crystal, symmetry, case, functional, shear modulus [GPa], Young's modulus [GPa]
Ag4AuSbTe4, Cmc21, -, r²SCAN+rVV10, 13, 35
Be1 C1 Zr1, "P6₃/mmc, hexagonal", -, DFT (r2SCAN), 205, 467
Ni1 P1 V1, "Pnma, orthorhombic", -, DFT (r2SCAN), 104, 270
tetragonal barium peroxide, "I4/mmm, tetragonal", -, r²SCAN+rVV10, 42, 107
ZnAu2O4, C2/c, -, DFT (r2SCAN), 48.3, 128
TaFeB, P-62m, no spin, DFT (r2SCAN), 191, 475
B2 Ni1 V1, "Pnma, orthorhombic", -, DFT-PBE, 155, 388
TiNiBe, Pnma, no spin, DFT (r2SCAN), 69, 182
Hf1 Mn1 S2, "P6₃/mmc, hexagonal", -, DFT (r2SCAN), 67, 167
Na2 Se2 Zn1, "Ibam, orthorhombic", -, DFT (r2SCAN), 12.8, 34
CsCl-type LaIn, "Pm-3m, cubic", -, DFT (r2SCAN), 22, 58
Ba1 Eu1 O6 Si2, "P2₁, monoclinic", -, DFT (r2SCAN), 31, 80